Computed values

Compound, Symmetry, Functional, Result
Co4NiSi10, Immm, PBE, cell volume V (30 atoms) 385.6 Å³
trigonal InAuNiSn, P3m1, SCAN, unit-cell volume 76.36 Å³; number of formula units Z 1